| compound | symmetry | method | result |
|---|---|---|---|
| CaDyNi4P4 | P4/mmm | r2SCAN | volume of the conventional unit cell 139.4 Å³; number of formula units Z 1; volume per atom 13.94 Å³ |
| InHf2Mg | P4/mmm | r2SCAN | unit cell volume 84.89 Å³; number of formula units Z 1 |
| AuPt | Pmmn | r2SCAN | unit-cell volume (Z = 2) 65.42 Å³ |
| CoTa4Si | I422 | r2SCAN | cell volume 188.4 Å³; number of formula units Z 2 |
| Ca2Ba2Sb2O | I4/mmm | SCAN | volume of the conventional unit cell 426.5 Å³; number of formula units Z 2 |
| AlIn6As6Sb | R3m | HISS+SOC | unit cell volume (hexagonal axes) 1173 Å³; number of formula units Z 3 |
| ThNBr | P4/nmm | PBEsol | volume of the unit cell 123.5 Å³; number of formula units Z 2 |
| Al2SeS | R3m | LDA | cell volume (hexagonal axes) 268.3 Å³; number of formula units Z 3 |